Q: What does DFT (PBE) give for GaPtZr (space group P-62c)?
A: The unit cell volume (Z = 6) is 320.9 Å³.

Q: What does SevenNet-l3i5 (machine-learned potential) give for LiNaO6TeTi (space group R3)?
A: The unit cell volume (hexagonal axes) is 375.3 Å³ and the number of atoms in the cell is 30.